First-principles data

tetragonal Ti$_{2}$CrNi$_{9}$ (P4/mmm) by r²SCAN => distance between the nearest chromium and nickel atoms 2.51 Å, closest Ni–Ni contact distance 2.51 Å, distance between the nearest titanium and nickel atoms 2.51 Å
CoCuIn2 (P6/mmm) by LDA => N(E) within ~0.4 eV of E$_{F}$ 0.743 states/eV per atom, spin polarization near E$_{F}$ -53.47 %, largest atomic spin magnetic moment 1.059 μ_B
orthorhombic FrTl$_{3}$Br$_{4}$ (Cmmm) by r2SCAN+rVV10 => computed minimum vertical gap between the valence and conduction bands 2.93 eV, computed band gap including spin-orbit coupling 2.48 eV, computed direct gap E$_{g}$,dir with spin-orbit coupling included 2.57 eV
Nb2Cr4Si3C3 (C2/c) by r²SCAN => magnetic moment per atom 0.00 μ_B/atom
hexagonal CoB (P$\bar{6}$m2), constrained to the RuB lattice by r²SCAN => ⟨d$_{NN}$⟩ 2.178 Å, Co-site bond length averaged over the 6 nearest neighbours 2.178 Å
orthorhombic TlCuHfSe$_{3}$ (Cmcm), n-type conduction by HSE06 with spin–orbit coupling => 900 K Seebeck coefficient when doped to 1e+18 carriers per cubic centimeter -714 uV/K, 900 K Seebeck coefficient when doped to 1e+19 carriers per cubic centimeter -538 uV/K, 900 K Seebeck coefficient when doped to 1e+20 carriers per cubic centimeter -341 uV/K, 900 K Seebeck coefficient when doped to 1e+21 carriers per cubic centimeter -144 uV/K
KCoRhCl6 (C2) by HSE => computed minimum vertical gap between the valence and conduction bands 3.56 eV
Ca2La4Sb3O2 (I4/mmm) by r2SCAN+rVV10 => principal EFG component V$_{zz}$ at the Ca site -4.45 ×10²¹ V/m², η$_{Q}$(Ca) 0.00, magnitude of e²qQ/h at the Ca site 4.39 MHz, highest zero-field quadrupole resonance frequency of the Ca nuclei 0.941 MHz, principal EFG component V$_{zz}$ at the La site -10.2 ×10²¹ V/m², η$_{Q}$(La) 0.59
tetragonal Al$_{4}$C$_{2}$SeS (I$\bar{4}$), n-type conduction by HSE06 with spin–orbit coupling => highest power factor normalised by the relaxation time at 300 K 3.0 ×10¹⁰ W/(m K² s), highest power factor normalised by the relaxation time at 600 K 11 ×10¹⁰ W/(m K² s), highest power factor normalised by the relaxation time at 900 K 23 ×10¹⁰ W/(m K² s)
rhombohedral Y$_{3}$In$_{3}$ZrSe$_{8}$ (R$\bar{3}$m) by HSE06 with spin–orbit coupling => intrinsic Seebeck coefficient at 300 K with DOS scattering 795 uV/K, intrinsic Seebeck coefficient at 600 K with DOS scattering 420 uV/K, intrinsic Seebeck coefficient at 900 K with DOS scattering 296 uV/K
triclinic Sr$_{2}$Bi$_{3}$V$_{3}$O$_{14}$ (P$\bar{1}$) by r2SCAN with spin–orbit coupling => r²SCAN bandgap including SOC 3.14 eV
monoclinic VPd$_{6}$Au$_{3}$ (P2$_{1}$/m) by r²SCAN => DOS at the Fermi level (SOC included) 0.64 per eV per atom
rhombohedral RhF$_{3}$ (R$\bar{3}$c), lithium in an interstitial position by r2SCAN with HSE06 band edges (remark: further charges may be stable) => free-to-bound emission linewidth at 300 K (hole capture in charge state 0) 0.34 eV
amorphous Hf75Nb25 oxide by r2SCAN+rVV10 (remark: a learned potential made the glass) => density 8.28 g/cm³
monoclinic NdGaTe$_{2}$ (P2$_{1}$/m) by HSE (remark: 4f levels left out) => computed minimum vertical gap between the valence and conduction bands 1.36 eV, computed band gap including spin-orbit coupling 1.21 eV
NbO/c-BN(001) by r²SCAN => γ$_{int}$ 0.40 J m⁻²
monoclinic RbPuP$_{2}$S$_{7}$ (P2$_{1}$/c) by r²SCAN => opposite-spin valence band edge below the VBM 1.04 eV, opposite-spin CBM relative to the overall CBM 1.10 eV
glassy Te–O (33.3 at.% Te and 66.7 at.% O), chlorine in an interstitial position by HSE (remark: this method failed its lab check; a learned potential made the glass; the carrier often lies away from the defect) => site-to-site standard deviation of the ε(+1/0) transition level relative to the valence band maximum 0.40 eV, site-to-site standard deviation of the ε(+1/-1) transition level relative to the valence band maximum 0.16 eV
In2MoO6 (P42/mnm), Nb on Mo's site by DD-RSH-CAM => charge-state transition level (+1/0) referenced to the VBM 1.02 eV, charge-state transition level (+1/0) under the CBM 2.09 eV, charge-state transition level (0/-1) referenced to the VBM 1.65 eV, charge-state transition level (0/-1) under the CBM 1.46 eV
tetragonal Y$_{4}$Mg (I4/mmm) by r²SCAN => d(log moment)/d(log volume) 0.46, bulk modulus of elasticity 40.6 GPa
KNO2 (Cm), electrons by HSE06 with spin–orbit coupling (remark: The electrons are so heavy that they may hop rather than move in bands, which the calculation assumes) => 300 K Seebeck coefficient when doped to 1e+18 carriers per cubic centimeter -788 uV/K, 300 K Seebeck coefficient when doped to 1e+19 carriers per cubic centimeter -590 uV/K, 300 K Seebeck coefficient when doped to 1e+20 carriers per cubic centimeter -392 uV/K, 300 K Seebeck coefficient when doped to 1e+21 carriers per cubic centimeter -197 uV/K
IrCu7 (Pmmm) by HSE => N(E) within ~0.4 eV of E$_{F}$ 0.313 states/eV per atom
monoclinic InGa$_{2}$Te$_{2}$Se (Cm), (001) plane strained biaxially by -3% by r2SCAN+D3(BJ) => min. optical phonon freq. at Γ (imag. as negative) 37.52 cm-1
C4H12N6O3 (P-1) by r2SCAN+rVV10 shifted to the HSE06 gap => refractive index extrapolated to infinite wavelength 1.64, ion-clamped dielectric constant 2.69, 589 nm refractive index 1.66, birefringence Δn at long wavelengths 0.238, birefringence at 589 nm 0.260, Abbe value 37